1. TiNb₂C₂ (space group R-3m): r2SCAN meta-GGA magnetization M 0.0 μB per atom
2. Pb3SnTe4 (space group Pmn21): r²SCAN+rVV10 formation energy per atom -0.3 eV/atom
3. calcium zinc oxysulfide (space group Cmc2₁), at 600 K: r2SCAN meta-GGA upper cut-off frequency enclosing 50% of the integrated spectral thermal conductivity κ(ω) 58 1/cm, upper cut-off frequency enclosing 90% of the integrated spectral thermal conductivity κ(ω) 175 1/cm
4. Ba3YPtRuO9 (space group C2/m): r2SCAN meta-GGA asymptotic Curie temperature -177 K
5. Mg₅InAl₉Te₂₀ (space group I-4): HSE06 hybrid DFT theoretical band gap in the presence of spin-orbit coupling 2.50 eV
6. BaAg₂Ta₂O₇ (space group I4/mmm): r2SCAN meta-GGA formation energy per atom -2.4 eV/atom
7. HgCd₃Te₄ (space group P-43m), N(Te), in the growth that favours it most: r²SCAN+rVV10 with HSE06 band edges formation energy (EF = Eg/2) 3.66 eV
8. Pb2HgSSe2 (space group Cmc21): MACE-MPA-0 (machine-learned potential) B0 21 GPa
9. hafnium zirconate (space group P-42₁m), on the lattice of HfTiO4: HSE06+BSE binding energy of the first direct exciton 0.508 eV, 589 nm refractive index with excitonic contributions included 2.127
10. PbRe₂O₆ (space group R-3m): r2SCAN meta-GGA theoretical electronic band gap 0.0 eV
11. Mg2HgTe3 (space group Cc), interstitial Mg, in the growth that favours it most: r²SCAN+rVV10 with HSE06 band edges (remark: further charges may be stable) formation energy at the VBM for charge state +2 -0.78 eV, formation energy at the VBM for charge state 0 2.24 eV
12. Ta₆MoRh (space group Cmmm): HISS N(E) within ~0.2 eV of EF 0.590 states/eV per atom
13. a-InGaZnO (atomic ratio In:Ga:Zn:O = 14.3:14.3:14.3:57.1), Al(Ga), mean over sites, Fermi level at the valence band's top, against fcc Al and α-Ga: r2SCAN meta-GGA (remark: the same calculation in HSE06 failed its lab check; a learned potential made the glass) ΔEf (charge state +1) -2.80 eV, ΔEf (charge state 0) -2.87 eV
14. La₃Au₄Si₄ (space group Immm): r2SCAN meta-GGA formation energy per atom -0.8 eV/atom
15. a-Ge–Sb–Te–Se (13 at.% Ge, 15 at.% Sb, 48 at.% Te and 24 at.% Se): r²SCAN+rVV10 (remark: a learned potential made the glass) ⟨Z*⟩ of Ge 2.41 e, ⟨Z*⟩ of Sb 3.07 e, ⟨Z*⟩ of Se -1.95 e, ⟨Z*⟩ of Te -0.69 e
16. Ni₂AuGe₄ (space group R-3m): r2SCAN meta-GGA reflectance at 450 nm 61 %, reflectance at 550 nm 58 %, reflectance at 633 nm 61 %, reflectance at 650 nm 61 %
17. Mo5Si3 on Si(111), with segregated Ag: r2SCAN meta-GGA interfacial energy γ 1.45 J m⁻²
18. BaBi2B2O7 (space group R32): B1WC theoretical minimum direct energy gap 3.865 eV
19. MgTiCuIn (space group P4mm): r2SCAN meta-GGA reflectance at 450 nm 56 %, reflectance at 550 nm 53 %, reflectance at 633 nm 56 %, reflectance at 650 nm 55 %
20. Y₂Pt₈P (space group Amm2): r2SCAN meta-GGA resistivity × MFP, worst axis 24.3 ×10⁻¹⁶ Ω m²
21. In₆P₅As (space group Pm), neutral As(P) (site 3 of 5), 24-atom cell, from the pure elements: SCAN+rVV10 (remark: doubtful: it includes the strain energy of another functional's geometry) E_f 0.0 eV
22. CsY(SeO3)2 (space group Pa-3): HSE06 hybrid DFT ε_inf 3.07, RI 1.75, Δn 0.000, optical reflectivity at photon energies below Eg 0.075, optical polarizability 16.9 Å³ per formula unit
23. 1T-TiSeS: r²SCAN+rVV10 principal EFG component Vzz at the S site -0.17 ×10²¹ V/m², EFG asymmetry parameter η at the S site 0.00, magnitude of e²qQ/h at the S site 0.278 MHz, highest-frequency S NQR line 0.139 MHz
24. Zr2ZnN (space group Cmcm), (001) surface, ending in Zr2ZnN over Zr2ZnN: r2SCAN meta-GGA surface energy 1.7 J m⁻²
25. CsAc(SeO3)2 (space group C2/c): r2SCAN meta-GGA principal EFG component Vzz at the Se site -34.8 ×10²¹ V/m², EFG asymmetry parameter η at the Se site 0.19
26. RuPt (space group R-3m): PET-OMat-S (machine-learned potential) lowest zone-centre optic mode frequency (negative when imaginary) 61.84 1/cm
27. MgSO₂ (space group P-1): r²SCAN+rVV10 calculated density 2.77 g cm⁻³, energy relative to competing phases 127 meV/atom, cohesive energy 4.62 eV/atom
28. Ti5W4Al (space group P4/mmm): DFT-LDA N(E) within ~0.2 eV of EF 1.240 states/eV per atom
29. LaCoIn2Bi (space group P4/mmm): HSE06 hybrid DFT formation energy per atom -0.3 eV/atom
30. Cu₂Zn₂Ga (space group P-3m1): r2SCAN meta-GGA magnetization M 0.0 μB per atom
31. ZrVSe2Te2 (space group P2/m): r²SCAN+rVV10 lowest zone-centre optic mode frequency (negative when imaginary) 81.26 1/cm
32. Rb2MnI6 (space group Fm-3m): HSE06 hybrid DFT maximum absolute site-projected moment within Mn spheres 4.07 μ_B, maximum absolute site-projected moment within I spheres 0.14 μ_B